r2SCAN predicts that Al2STe2 (Imm2, No. 44) has a softest optical mode frequency at q = 0 (negative if unstable) of 77.32 cm⁻¹, a κl,avg (300 K) of 9.137 W/m-K and a lattice thermal conductivity (κxx + κyy + κzz)/3 at 300 K with one isotope per element of 9.501 W/m-K.
PBEsol predicts that SnPbGe2Si8 (P1) has a softest optical mode frequency at q = 0 (negative if unstable) of 54.32 cm⁻¹.